formula & symmetry & method & result \\
\hline
BaSrMnSbO6 & F-43m & mBEEF & unit cell volume 517.1 Å³; number of formula units Z 4; volume per atom 12.93 Å³ \\
HfZr$_3$V$_4$Ge$_4$ & I4mm & DFT (r2SCAN) & unit cell volume 401.6 Å³; number of atoms in the cell 24 \\